Simulation summary

Calculations on intermetallic MnNiCuIn in #216 with r2SCAN meta-GGA yield a reflectance (450 nm) of 44 %, a reflectance (550 nm) of 42 %, a reflectance (633 nm) of 54 % and a reflectance (650 nm) of 56 %.

Calculations on the TaN(112̄0) (P6̄2m)/HgI₂(001) interface with r2SCAN+rVV10 yield a shortest distance across of 3.44 Å.